{"formula": "Ta6WFe", "sg": "No. 139", "xc": "r2SCAN+SOC", "orbital moments (spins along [1 −1 0], Fe) [μB]": 0.057, "orbital moments (spins along c, Fe) [μB]": 0.065}
{"formula": "Ta2CoP", "sg": "No. 11", "xc": "r2SCAN+SOC", "orbital moments (spins along b, Co) [μB]": 0.044}